Computed values

Ag2InBSe4 (space group I-4) was studied in HSE06, where its volume of the conventional unit cell equals 376.5 Å³, its number of atoms in the cell equals 16 and its volume per atom equals 23.53 Å³.
Within r2SCAN, Al5NAs2PSb (space group Cm) is found to have a volume of the conventional unit cell of 406.4 Å³, a number of formula units Z of 2 and a volume per atom of 20.32 Å³.
Within rev-vdW-DF2, Ti2I5Br (space group #38) is found to have a volume of the conventional unit cell of 541.3 Å³ and a number of formula units Z of 2.
Sc3GaO (space group #194) was studied in r2SCAN, where its volume of the conventional unit cell (Z = 2) equals 165.7 Å³.
Cu2In (space group #160) was studied in HSE06, where its volume of the conventional unit cell (hexagonal axes) equals 145.2 Å³, its number of atoms in the cell equals 9 and its volume per atom equals 16.13 Å³.
Within HSE06+D3, Tl4In2Se5 (space group #33) is found to have a volume of the conventional unit cell (44 atoms) of 1247 Å³.
CaZnO2 (space group #123) was studied in PBEsol, where its volume of the conventional unit cell (Z = 1) equals 48.40 Å³.
Within r2SCAN, MnTaO4 (space group #13) is found to have a volume of the conventional unit cell of 130.4 Å³ and a number of atoms in the cell of 12.
Ga3Al4P6As (space group #160) was studied in MACE-MPA-0 (machine-learned potential), where its volume of the conventional unit cell (hexagonal axes, 42 atoms) equals 888.4 Å³ and its volume per atom equals 21.15 Å³.
Within PBEsol, CuZn5O6 (space group #156) is found to have a volume of the conventional unit cell (Z = 1) of 140.1 Å³.
Within EAM (force field), CuAl7 (space group #65) is found to have a volume of the conventional unit cell (16 atoms) of 244.1 Å³.
Within PET-MAD-S 1.6 (machine-learned potential), TiCrAlC (space group #164) is found to have a volume of the conventional unit cell (Z = 2) of 99.00 Å³ and a volume per atom of 12.38 Å³.
Within LDA, B3PAsSb (space group P3m1) is found to have a volume of the conventional unit cell of 84.60 Å³, a number of formula units Z of 1 and a volume per atom of 14.10 Å³.
Within PBEsol, kesterite Cu2ZnSnS4 is found to have a volume of the conventional unit cell (Z = 2) of 311.0 Å³.
Zn2CdHgS3Se (space group Amm2) was studied in r2SCAN, where its volume of the conventional unit cell (16 atoms) equals 371.9 Å³.
Within r²SCAN+D3(BJ)-ATM, BaAl2ZrO6 (space group #155) is found to have a volume of the conventional unit cell (hexagonal axes, Z = 3) of 323.1 Å³ and a volume per atom of 10.77 Å³.
Within r2SCAN, Mg4PdAl (space group #97) is found to have a volume of the conventional unit cell of 234.5 Å³ and a number of formula units Z of 2.
Pt2CuZn (space group #25) was studied in PBEsol, where its volume of the conventional unit cell equals 55.04 Å³ and its number of formula units Z equals 1.
Within r2SCAN, Hf4Zn3Al (space group #25) is found to have a volume of the conventional unit cell of 146.5 Å³, a number of formula units Z of 1 and a volume per atom of 18.31 Å³.
Within MACE-MPA-0 (machine-learned potential), Ba4ZrTaRu2O12 (space group R-3m) is found to have a volume of the conventional unit cell (hexagonal axes, 60 atoms) of 891.0 Å³ and a volume per atom of 14.85 Å³.
Within MACE-MPA-0+D3(BJ) (machine-learned potential), Li2TaSbO6 (space group #148) is found to have a volume of the conventional unit cell (hexagonal axes) of 319.5 Å³ and a number of formula units Z of 3.
Within r2SCAN, Mg3WN4 (space group #62) is found to have a volume of the conventional unit cell (32 atoms) of 420.5 Å³.
Within LDA, Ge2Sb2Se2Te3 (space group #8) is found to have a volume of the conventional unit cell of 503.3 Å³ and a number of formula units Z of 2.
Within r2SCAN, Co4NiIr5 (space group #10) is found to have a volume of the conventional unit cell of 128.0 Å³ and a number of formula units Z of 1.
Within r2SCAN, In2Al2PAs3 (space group #156) is found to have a volume of the conventional unit cell of 199.4 Å³ and a number of formula units Z of 1.
Within r2SCAN, CoGe (space group #62) is found to have a volume of the conventional unit cell of 104.4 Å³ and a number of atoms in the cell of 8.
YMnNi4 (space group #216) was studied in r2SCAN, where its volume of the conventional unit cell equals 326.6 Å³, its number of atoms in the cell equals 24 and its volume per atom equals 13.61 Å³.
V2WGe6 (space group #21) was studied in PET-MAD-S 1.6 (machine-learned potential), where its volume of the conventional unit cell (Z = 2) equals 261.5 Å³ and its volume per atom equals 14.53 Å³.
Within LDA, BeCdSSe (space group #25) is found to have a volume of the conventional unit cell (Z = 1) of 79.06 Å³ and a volume per atom of 19.76 Å³.
Ti2Ag (space group #139) was studied in PBE, where its volume of the conventional unit cell (6 atoms) equals 104.3 Å³.
Dy2NiAs2 (space group P63/mmc) was studied in PBE, where its volume of the conventional unit cell equals 207.3 Å³, its number of formula units Z equals 2 and its volume per atom equals 20.73 Å³.
ScPd7Ge2 (space group #139) was studied in r2SCAN, where its volume of the conventional unit cell (Z = 2) equals 322.0 Å³ and its volume per atom equals 16.10 Å³.